DFT results

Crystal  Space group  System  Theory  Remark  Result
LaCuZnFeO6  Pc  -  r²SCAN+U  -  electrons per atom (filled shells, La 5d) 1.2; band centre from the valence band top (filled shells, La 5d) -3.10 eV; electrons per atom (filled shells, La 4f) 0.2; band centre from the valence band top (filled shells, La 4f) -2.05 eV; electrons per atom (filled shells, Cu 3d) 9.1; band centre from the valence band top (filled shells, Cu 3d) -3.91 eV
Rh<sub>5</sub>PtZn<sub>6</sub>  Cmmm  -  DFT-r2SCAN  -  bulk modulus 197 GPa
wurtzite BeO  P63mc  vacancy of Be next to a vacancy of Be  DFT-r2SCAN  v_Be–v_Be can rearrange into a lower defect  transition level above valence band (0/-1) 1.07 eV; transition level above valence band (-1/-2) 1.70 eV
AgCoF4  Cmmm  -  r²SCAN+U  -  magnetic moment 0.00 μB/atom
Na<sub>2</sub>CdSTe  P3m1  [1-100], [0001] shear strain component = +2.25%  DFT-PBEsol  -  lowest optical phonon at the zone centre (negative if imaginary) 74.30 cm⁻¹
Rb2AgInCl6 double perovskite  Fm-3m  -  r²SCAN+rVV10  -  electron effective mass 0.30 m_e
Y<sub>3</sub>S<sub>4</sub>  C2/m  -  DFT-r2SCAN  -  electrons per atom (filled shells, Y 4d) 1.9; electrons per atom (filled shells, S 3p) 4.7; band centre from the Fermi level (filled shells, S 3p) -4.51 eV
MnGa2Se4  I-4  -  r²SCAN and PBEsol+U  -  highest polar longitudinal frequency 270 cm-1
KHgZnF<sub>6</sub>  P-31c  -  DFT-r2SCAN  -  field gradient Vzz (K) -0.38 ×10²¹ V/m²; field gradient's asymmetry (K) 0.00; quadrupole coupling size (K) 0.559 MHz; highest NQR line (K) 0.279 MHz; field gradient Vzz (Zn) 1.26 ×10²¹ V/m²; field gradient's asymmetry (Zn) 0.00
Ca2VO3  Immm  at 600 K  r²SCAN+U  -  median free path (heat carriers) 30 nm; median speed (heat carriers) 4.2 km/s; median lifetime (heat carriers) 6.3 ps
Bi6PuO12  P-1  -  r²SCAN+U  -  energy above hull 26 meV/atom; density 9.12 g/cm³
Ho3Tl5  Cmcm  -  DFT-r2SCAN  -  elastic constant (C44) 18.6 GPa; elastic constant (C55) 20.1 GPa; elastic constant (C66) 33.3 GPa
amorphous Si54Al23La18B5 oxide  -  -  r²SCAN+rVV10  a learned potential made the glass  mean Born charge (Al) 2.70 e; mean Born charge (B) 2.25 e; mean Born charge (La) 3.85 e; mean Born charge (O) -1.78 e; mean Born charge (Si) 3.20 e
BaSn<sub>2</sub>As<sub>2</sub>  P6<sub>3</sub>/mmc  -  r²SCAN+rVV10  -  magnetic moment 0.00 μB/atom
GaAs/ZnSe<sub>0.875</sub>S<sub>0.125</sub> heterojunction (substrate: GaAs(110))  -  -  HSE06 + SOC  -  hole barrier from the first layer into the second 1.000 eV; calculated first layer's gap 1.304 eV; calculated second layer's gap 2.336 eV
C<sub>13</sub>H<sub>12</sub>MnN<sub>8</sub>  P-1  -  r²SCAN+rVV10 shifted to the HSE06 gap  -  refractive index at long wavelengths 1.91; electronic permittivity 3.65; refractive index at 589 nm 2.01; birefringence at long wavelengths 0.444; birefringence at 589 nm 0.623; onset of direct absorption at 1 per μm 2.02 eV